Compound  Space group  Method  Result
CdCl2-type CdBr2  -  r2SCAN+D3(BJ)  cell volume (hexagonal axes) 261.1 Å³; number of atoms in the cell 9; volume per atom 29.01 Å³
PbSnS2  R-3m  DFT (r2SCAN)  cell volume (hexagonal axes, Z = 3) 307.8 Å³
L12 LuPd3  -  DFT (PBE)  cell volume (4 atoms) 68.60 Å³; volume per atom 17.15 Å³
alpha-GeS  -  optB86b-vdW  cell volume 165.5 Å³; number of formula units Z 4
Ru2Pd3Pt3  C222  DFT (r2SCAN)  cell volume (16 atoms) 234.7 Å³
HfRuGe  P-6m2  MS-B86bl  cell volume (Z = 1) 49.23 Å³
NiPdSb6  C2/m  r2SCAN+rVV10  cell volume 805.4 Å³; number of atoms in the cell 32
calcite-type VBO3  R-3c  PET-OMat-S (machine-learned potential)  cell volume (hexagonal axes, 30 atoms) 282.0 Å³
ZnAu2O4  I41/a  DFT (r2SCAN)  cell volume 334.9 Å³; number of atoms in the cell 28
Ca6Mg2O  Fm-3m  DFT (r2SCAN)  cell volume 1074 Å³; number of atoms in the cell 36
Ruddlesden-Popper Sr2HfO4  I4/mmm  DFT (PBEsol)  cell volume (14 atoms) 209.8 Å³
ZrTiNi4Si4  Cmmm  MS-B86bl  cell volume 264.5 Å³; number of formula units Z 2
BiTiO3  Pm-3m  DFT (PBEsol)  cell volume (5 atoms) 60.46 Å³
C18H10Cl2O2S2  P-1  r2SCAN+D3(BJ)-ATM  cell volume 377.7 Å³; number of formula units Z 1
BaCaSc8Ga10  I4/mmm  DFT (PBEsol)  cell volume 791.8 Å³; number of formula units Z 2
Ga2O2(SeO3)  P21/c  r2SCAN+rVV10  cell volume 363.8 Å³; number of formula units Z 4
B6As  R-3m  DFT (PBEsol)  cell volume (hexagonal axes, 42 atoms) 385.7 Å³
Sn3C2Ge  P63mc  DFT (PBE)  cell volume 251.8 Å³; number of formula units Z 2
Li3SI  R3  PET-MAD-S 1.6 (machine-learned potential)  cell volume (hexagonal axes) 318.5 Å³; number of atoms in the cell 15
Ga3Al3PAs5  P3m1  DFT (LDA)  cell volume 262.2 Å³; number of formula units Z 1
Co6BSn2  Fm-3m  DFT (r2SCAN)  cell volume 421.4 Å³; number of formula units Z 4
SnZr2Se3Te3  Cm  r2SCAN+rVV10  cell volume 524.7 Å³; number of atoms in the cell 18
rutile NbO2  P42/mnm  DFT (r2SCAN)  cell volume (Z = 2) 70.62 Å³; volume per atom 11.77 Å³
3R-WS2  -  PET-OMAD-S+D3(BJ) (machine-learned potential)  cell volume (hexagonal axes) 148.1 Å³; number of formula units Z 3
InGa4AlN6  P3  PET-OMAD-S (machine-learned potential)  cell volume (Z = 1) 141.9 Å³
Li2IrN  P6/mmm  DFT (r2SCAN)  cell volume (Z = 1) 49.88 Å³
Mo3MnAl2C2  Cm  DFT (PBEsol)  cell volume 199.7 Å³; number of atoms in the cell 16
Al4P3As  P3m1  PET-OMat-S+D3(BJ) (machine-learned potential)  cell volume 166.8 Å³; number of formula units Z 1
fluorite-type AuAl2  -  DFT (LDA)  cell volume (12 atoms) 212.0 Å³
Sr3Pd7Sn2  R-3m  DFT (r2SCAN)  cell volume (hexagonal axes) 753.1 Å³; number of atoms in the cell 36
Eu6In2NH  Fm-3m  r2SCAN+rVV10  cell volume 1040 Å³; number of atoms in the cell 40
Ba2SrThTe7  Imm2  r2SCAN+rVV10  cell volume (22 atoms) 822.4 Å³; volume per atom 37.38 Å³